Calculated properties

CsAgO2 in Cmcm, no. 63 / r2SCAN / unit-cell volume (16 atoms): 386.7 Å³ / volume per atom: 24.17 Å³
Ta4WTi in P4/mmm, no. 123 / r2SCAN / conventional cell volume: 104.7 Å³ / number of formula units Z: 1 / volume per atom: 17.45 Å³
Ta4CuAl3 in P3m1 / EAM (force field) / unit-cell volume (Z = 1): 134.2 Å³
Ni2Al3 in P63/mmc / r2SCAN / unit-cell volume (Z = 2): 145.2 Å³